Calculated properties

Mg2 P2 Se6 (R3̄, #148), neutral missing magnesium atom, Mg-rich by r2SCAN+rVV10 -> ΔEf 5.1 eV
Ba3 Cu2 Rb2 S10 Sb2 (C2/m, #12), neutral antimony-on-sulfur antisite (next to 1 Cu and 1 S), 38-atom cell, from the pure elements by DFT (PBEsol) (remark: doubtful: it relaxed to a cell whose proportions differ from the given one's by over 8%) -> ΔEf 1.8 eV
Föppl-structure lithium peroxide, neutral missing oxygen atom, O-rich by DFT (r2SCAN) -> ΔEf 0.8 eV
Co1 La1 O6 Po1 (P312, #149), neutral interstitial helium, 27-atom cell, from the pure elements by DFT (PBEsol) (remark: doubtful: the cell isn't fully relaxed) -> ΔEf 0.6 eV
SrRuO₃ (SRO) (I4/mcm, #140), neutral missing strontium atom, Sr-rich by DFT (r2SCAN) -> ΔEf 6.2 eV
C14 Laves phase KNa₂, neutral sodium-on-potassium antisite, 36-atom cell, K-rich by hybrid DFT (HSE06) (remark: doubtful: it includes the strain energy of another functional's geometry) -> ΔEf 0.2 eV
KUO3 (Pm-3m), neutral U vacancy, U-rich by r2SCAN+U -> ΔEf 10.4 eV
Cl6 Ge1 K2 (I4/m, #87), neutral interstitial hydrogen, 36-atom cell, from the pure elements by DFT (PBEsol) -> ΔEf 0.6 eV
Al3 Hf1 Ni1 Rh2 Zr2 (Cm, #8), neutral missing rhodium atom, 27-atom cell, from the pure elements by DFT (PBEsol) -> ΔEf 2.7 eV
Al12 Ni1 Ru1 (Amm2, #38), neutral missing aluminum atom (next to 10 Al and 1 Ni), 42-atom cell, from the pure elements by optB88-vdW (remark: doubtful: it includes the strain energy of another functional's geometry) -> ΔEf -0.9 eV
B3 Co1 W3 (Cmcm, #63), neutral missing cobalt atom, 42-atom cell, from the pure elements by r2SCAN+rVV10 -> ΔEf 1.5 eV
Mo2 Se3 Te1 (P3m1, #156), neutral molybdenum-on-selenium antisite (site 2 of 3), 24-atom cell, from the pure elements by rev-vdW-DF2 -> ΔEf 4.7 eV
CoNi2Cu5 (Pm), neutral Cu vacancy (next to 10 Cu and 2 Ni), 32-atom cell, from the pure elements by DFT (r2SCAN) -> ΔEf 1.3 eV
Ba1 Co1 Fe1 P2 (I4̄m2, #119), neutral missing iron atom, 25-atom cell, from the pure elements by DFT (LDA) (remark: doubtful: it includes the strain energy of another functional's geometry) -> ΔEf 2.1 eV
O8 Pb1 Zr3 (I4̄2m, #121), neutral missing zirconium atom (8-fold site), 24-atom cell, from the pure elements by SevenNet-0+D3(BJ) (machine-learned potential) -> ΔEf 14.7 eV
Zn7S5Se2 (Imm2), neutral S vacancy (site 3 of 3), 28-atom cell, from the pure elements by DFT (PBEsol) -> ΔEf 3.7 eV
S3 Sr2 Y1 (P3̄m1, #164), neutral missing yttrium atom, 24-atom cell, from the pure elements by r2SCAN+SOC (remark: doubtful: it includes the strain energy of another functional's geometry) -> ΔEf 1.9 eV
H4 Pt1 Sr2 (I4/mmm, #139), neutral missing strontium atom, 35-atom cell, from the pure elements by PET-OMAD-S (machine-learned potential) -> ΔEf 5.2 eV
Ge2 Pd1 Pt7 Si6 (Pm, #6), neutral missing platinum atom (site 4 of 7), 32-atom cell, from the pure elements by DFT (PBEsol) -> ΔEf 2.1 eV
MgIn2SnO6 (R3), neutral Mg-on-In antisite (site 2 of 2), 40-atom cell, from the pure elements by GAM -> ΔEf 0.3 eV
Ga4 Ge1 Se7 (Pc, #7), neutral missing selenium atom (site 6 of 7), 48-atom cell, from the pure elements by r2SCAN+SOC (remark: doubtful: it includes the strain energy of another functional's geometry) -> ΔEf 2.0 eV
Hg4S2SeTe (Pmm2), neutral S interstitial, 32-atom cell, from the pure elements by r2SCAN+D4+SOC (remark: doubtful: it includes the strain energy of another functional's geometry) -> ΔEf 0.5 eV
MgPdGa (I4mm), neutral Mg vacancy, 27-atom cell, from the pure elements by DFT (r2SCAN) -> ΔEf 1.4 eV
H5 Se2 Tb3 (P6₃/mmc, #194), neutral missing terbium atom, Tb-rich by DFT (r2SCAN) -> ΔEf 6.6 eV
NiGe₂ (nickel digermanide) (Fm3̄m, #225), neutral germanium-on-nickel antisite, 24-atom cell, Ni-rich by DFT (PBEsol) -> ΔEf 2.6 eV
Au4 In3 Sb4 Sn1 (Cm, #8), neutral indium-on-antimony antisite (site 2 of 4), 36-atom cell, from the pure elements by PET-MAD-S 1.6 (machine-learned potential) -> ΔEf -0.7 eV
NiSnTe4 (P2/m), neutral Sn vacancy, 24-atom cell, from the pure elements by MACE-MPA-0 (machine-learned potential) -> ΔEf 0.8 eV
Co1 Cr1 Rh2 (I4/mmm, #139), neutral interstitial carbon, 32-atom cell, from the pure elements by DFT (PBEsol) (remark: doubtful) -> ΔEf 0.0 eV
Co3B (Pnma), neutral B vacancy, B-rich by DFT (r2SCAN) -> ΔEf 1.0 eV